Compound; Space group; Theory; Result
RaPbWO6; P312; r2SCAN+rVV10; "conventional cell volume 151.4 Å³; number of atoms in the cell 9"
Mn3B4; Immm; LAK; "unit cell volume (Z = 2) 119.0 Å³; volume per atom 8.500 Å³"
Sr4MoFe3O12; P4/mmm; PET-OMat-S (machine-learned potential); "conventional cell volume 248.9 Å³; number of atoms in the cell 20"
MnPd4Au; Cmmm; r2SCAN; "cell volume V 183.6 Å³; number of atoms in the cell 12; volume per atom 15.30 Å³"